formula, space group, system, functional, remark, result
AgAuHfZn, "F-43m, #216", -, r2SCAN meta-GGA, -, perceptual lightness L* 71; a* value 11; b* coordinate in CIELAB colour space 2; C* 11
Hg6S7Se2TeZn4, "Pm, #6", -, B3LYP, doubtful, calculated E_g^dir 0.447 eV
AlMg4O8Ta, "F-43m, #216", "point defect W(Ta), substituted fraction x = 1/4", r²SCANh, -, net μ_spin per cell 1 Bohr magnetons; largest atomic spin magnetic moment 0.495 Bohr magnetons
m-hafnia, -, Cu(i)-Sc(Hf) associate, HSE06 hybrid DFT, the host may rearrange around Sc_Hf(+1), "complex binding energy (Fermi level at the host's own trapped hole's level, positive means attraction) 0.58 eV"
CuGe3Rh2Sr2, "Amm2, #38", -, r2SCAN meta-GGA, -, maximum ρλ over the transport axes 23.8 ×10⁻¹⁶ Ω m²
silicon carbide (SiC), "P63mc, #186", -, r2SCAN meta-GGA, -, mean longitudinal optical phonon energy 121 meV
Al3RhRu2, "Cmmm, #65", -, BLYP, -, mean atomic volume 14.0 Å³ per atom
La2Ni3AuGa4, P-4m2, -, r2SCAN meta-GGA, -, enthalpy of formation -0.59 eV/atom
FePt(001)/ScF3(100) interface, -, -, r²SCAN+rVV10 with HSE06 band edges, this method failed a lab check: a barrier's change between two metals on one substrate, n-type SBH 2.08 eV; p-type SBH 6.71 eV
AlGaN2, "P3m1, #156", (2+2) SL, DFT (PBEsol), -, compression modulus 196 GPa
CMnRu2Sc, "P4/mmm, #123", -, r2SCAN meta-GGA, -, max. atomic-sphere spin moment m_s 2.73 Bohr magnetons
F7GeIn, "P21, #4", evaluated at temperature T = 300 K, r2SCAN meta-GGA, -, κ_L 2.1 W m⁻¹ K⁻¹; phonon thermal conductivity of the isotopically pure crystal 2.1 W m⁻¹ K⁻¹; lattice thermal conductivity κ_L for 100 nm grains 1.8 W m⁻¹ K⁻¹; lattice thermal diffusivity 0.75 mm²/s; C_V/V 2.75 MJ/(m³ K); heat-capacity-weighted anharmonic phonon linewidth as a percentage of frequency 3.3
CoErGa5, "P4/mmm, #123", -, r2SCAN meta-GGA, "metallic, and in good metals electrons carry most of the heat", Pugh's ratio B/G 1.59; speed of longitudinal sound waves 4.72 km/s; sound velocity v_T (shear mode) 2.76 km/s; mean sound speed 3.06 km/s; T_Debye 357 K; amorphous limit of the lattice thermal conductivity 0.87 W m⁻¹ K⁻¹
In8Sn3, "C2/m, #12", -, optB88-vdW, doubtful: it includes the strain energy of another functional's geometry, enthalpy of formation 0.03 eV/atom
Bi2Pd3S2, "I213, #199", -, r2SCAN meta-GGA, -, number of 4d electrons per palladium atom in filled states 9.1; occupied Pd 4d band center relative to the Fermi level -3.52 eV; number of 6s electrons per bismuth atom in filled states 1.9; occupied Bi 6s band center relative to the Fermi level -11.22 eV; number of 6p electrons per bismuth atom in filled states 2.8; occupied Bi 6p band center relative to the Fermi level -3.42 eV
benitoite-type BaO9Si4, -, temperature: 300, Boltzmann equation in r²SCAN, -, "directionally averaged lattice thermal conductivity κ_L at 300 K from the r2SCAN phonon BTE 5.06 W m⁻¹ K⁻¹; κ_lat along the lowest-conductivity axis (T = 300 K, r²SCAN) 3.35 W m⁻¹ K⁻¹; r2SCAN anisotropy ratio (max/min) of the lattice thermal conductivity κ_L at 300 K 2.5; mode-averaged phonon linewidth normalized by frequency at 300 K with the r2SCAN meta-GGA 1.3 %; fractional contribution of intermode tunnelling to κ_ph at T = 300 K from the phonon Boltzmann equation in r2SCAN 11.45 %"